Simulation summary

| formula | symmetry | method | result |
|---|---|---|---|
| VTaSe₅ | Pmn2₁ | rev-vdW-DF2 | volume of the unit cell (14 atoms) 426.0 Å³ |
| CdInSb | R3m | r²SCAN | volume of the unit cell (hexagonal axes) 509.1 Å³; number of atoms in the cell 18 |